First-principles data

Compound, Space group, Method, Remark, Formation energy [eV per atom]
monoclinic Al₂Ge₂O₇, C2/m, r2SCAN+D3(BJ), -, -2.41
tetragonal HfZrZnIn, P4mm, SCAN, doubtful: it includes the strain energy of another functional's geometry, -0.33
monoclinic OsBr₂Cl₈, C2/m, r2SCAN+rVV10, -, -0.40
monoclinic Ba₂Co₅P₄, C2/m, r²SCAN, -, -0.72
orthorhombic Mg₃MoAs₄, Pmn2₁, HSE, -, -0.25
cubic CaLaZnIn, F4̄3m, r²SCAN, -, -0.48
tetragonal ScIn₂, I4₁/amd, r²SCAN, -, -0.46
monoclinic NaCaBeCl₅, C2/c, r2SCAN+rVV10, -, -2.20
tetragonal Cu₂MgGeTe₄, I4̄2m, r2SCAN+rVV10, -, -0.31
tetragonal ordered MgHf₀.₅Zr₀.₅Pt₂, P4/mmm, SCAN+rVV10, doubtful: it includes the strain energy of another functional's geometry, -1.19
LaYTeS, R3m, r2SCAN+rVV10, -, -2.02
orthorhombic KSr₂NpCl₈, Pmmm, r2SCAN+rVV10, -, -2.66
tetragonal Rb₃Ca₂Br₂Cl₅, I4/mmm, r2SCAN+rVV10, -, -2.47
monoclinic ordered Hg₀.₅Zn₀.₅S₀.₇₅Te₀.₂₅, Cm, TM, doubtful: it includes the strain energy of another functional's geometry, -0.34
orthorhombic MgGa₂GeN₄, Pmn2₁, r²SCAN, -, -0.69
tetragonal Ti₂Mo₂Ru, I4/mmm, TPSS, -, -0.42
La4Mg3W3O18, P-3, HSE, -, -2.87
triclinic TiGe₂F₉, P1̄, r²SCAN, -, -2.87
orthorhombic TiO(SeO₄), Pnma, r²SCAN, -, -1.73
rhombohedral La₂Rh₃Pt, R3̄m, r²SCAN, -, -0.87
hexagonal Ti₄AsSiN₂, P6̄m2, r2SCAN+SOC, -, -1.35
trigonal NbWS₃Te, P3m1, HSE06+D3(BJ), -, -0.90
antiperovskite Mn3RhN, Pm-3m, r²SCAN, -, -0.51
triclinic C₃₂H₂₈CuN₄O₈, P1̄, r2SCAN+rVV10, -, -0.21